Computed values

crystal  symmetry  method  remark  result
GeGa2Se2Te2  R-3m  rVV10  -  unit cell volume (hexagonal axes) 540.7 Å³; number of formula units Z 3; volume per atom 25.75 Å³
Os4Rh5  I4/mmm  r²SCAN+rVV10  -  volume of the unit cell 247.5 Å³; number of atoms in the cell 18
Hf6CN  P312  DFT-PBEsol  -  cell volume (Z = 1) 138.8 Å³
Tl2Ag2HfTe4  C2/m  r²SCAN+rVV10  -  conventional cell volume 522.9 Å³; number of atoms in the cell 18; volume per atom 29.05 Å³
Y2GeBr2  R-3m  PET-OMat-S+D3(BJ) (machine-learned potential)  -  unit cell volume (hexagonal axes) 422.0 Å³; number of formula units Z 3
NaC8  Fddd  PET-OMAD-S (machine-learned potential)  -  cell volume (72 atoms) 768.2 Å³
AgTaS2  P6_3/mmc  hybrid DFT (HSE06)  -  cell volume (Z = 2) 140.0 Å³; volume per atom 17.50 Å³
Ta10PdPt  C2/m  DFT-PBEsol  -  unit cell volume 409.4 Å³; number of atoms in the cell 24
Ir5Sn7  I4mm  DFT-PBE  -  unit cell volume 492.1 Å³; number of formula units Z 2; volume per atom 20.50 Å³
K2Pd(OH)6  R-3  DFT (r2SCAN)  -  volume of the unit cell (hexagonal axes, 45 atoms) 446.8 Å³
Be2RuPt  P4/mmm  PW91  -  unit-cell volume 44.68 Å³; number of atoms in the cell 4; volume per atom 11.17 Å³
AgBC4N4  P-43m  DFT (r2SCAN)  -  volume of the conventional unit cell (10 atoms) 189.4 Å³
LiMnAlO4  Imma  r²SCAN+U  -  cell volume V 259.8 Å³; number of atoms in the cell 28
PbCrO3  Pm-3m  DFT-PBE  not the ground state  conventional cell volume (Z = 1) 58.41 Å³
IrAg3  Pm-3m  MS2  -  cell volume V (Z = 1) 63.37 Å³
Nb7Co6  R-3m  PET-MAD-S 1.6 (machine-learned potential)  -  unit cell volume (hexagonal axes) 554.9 Å³; number of formula units Z 3; volume per atom 14.23 Å³
BaMg3  Fm-3m  PET-MAD-S 1.6 (machine-learned potential)  -  unit cell volume (16 atoms) 496.6 Å³
NiMnF6  R-3  r²SCAN+rVV10  -  unit cell volume (hexagonal axes, Z = 3) 259.2 Å³; volume per atom 10.80 Å³
cubic CaHfF6  -  DFT-PBEsol  -  cell volume V (32 atoms) 612.1 Å³
ZrFeIr4  I4/mmm  DFT (r2SCAN)  -  volume of the unit cell 354.2 Å³; number of formula units Z 4
Ta6Mo  C2/m  PET-OMat-S (machine-learned potential)  -  cell volume 250.3 Å³; number of atoms in the cell 14
SiTe  R3m  r²SCAN+rVV10  -  cell volume (hexagonal axes, Z = 3) 148.4 Å³
MoAl2Cu  P4/mmm  MS-B86bl  -  cell volume 56.67 Å³; number of atoms in the cell 4
simple cubic Ge  Pm-3m  vdW-DF-cx  -  unit cell volume 20.25 Å³; number of atoms in the cell 1
LiCl·H2O  Pmm2  r²SCAN+rVV10  -  cell volume V (5 atoms) 57.35 Å³; volume per atom 11.47 Å³
Ta2CSi  Pmm2  DFT (r2SCAN)  -  conventional cell volume (4 atoms) 57.72 Å³
Ga4P3Sb  Amm2  DFT (LDA)  -  cell volume V 348.9 Å³; number of formula units Z 2; volume per atom 21.80 Å³
GaAl4P2As3  I-4m2  AM05  -  volume of the conventional unit cell (20 atoms) 438.0 Å³
Sc3Ge2SbTe8  C2/m  DFT (r2SCAN)  -  volume of the unit cell (28 atoms) 847.3 Å³; volume per atom 30.26 Å³
Mg2Pt3Al2  R-3m  DFT (r2SCAN)  -  volume of the conventional unit cell (hexagonal axes, Z = 3) 342.9 Å³
FeCoNi  P2/m  MACE-MPA-0 (machine-learned potential)  -  volume of the unit cell 68.12 Å³; number of atoms in the cell 6; volume per atom 11.35 Å³
AlPd3  Pm-3m  HISS  -  unit cell volume 57.96 Å³; number of atoms in the cell 4